We ran r2SCAN meta-GGA on Rh3CaSb2 (space group C2/m, No. 12) and found that its Fermi-level DOS including spin-orbit effects is 0.46 per eV per atom.
When In4SbS8 (space group Cm, No. 8) is calculated with r²SCAN+rVV10, the Fermi-level DOS including spin-orbit effects is 0.04 per eV per atom.
We ran r2SCAN meta-GGA on Al3AuY (space group Pnma, No. 62) and found that its Fermi-level DOS including spin-orbit effects is 0.28 per eV per atom.
We ran r²SCAN+rVV10 on Bi3Ba (space group Pm-3m, No. 221) and found that its Fermi-level DOS including spin-orbit effects is 0.55 per eV per atom.
When La4GeCBi (space group Cmcm, No. 63) is calculated with r2SCAN meta-GGA, the Fermi-level DOS including spin-orbit effects is 0.48 per eV per atom.
We ran r2SCAN meta-GGA on LiSmSn (space group P63mc) and found that its Fermi-level DOS including spin-orbit effects is 0.17 per eV per atom.
When Ga2AuNiSr (space group P4/nmm, No. 129) is calculated with r2SCAN meta-GGA, the Fermi-level DOS including spin-orbit effects is 0.48 per eV per atom.
We ran r2SCAN meta-GGA on Ba8Pd5Au (space group I-4) and found that its Fermi-level DOS including spin-orbit effects is 0.66 per eV per atom.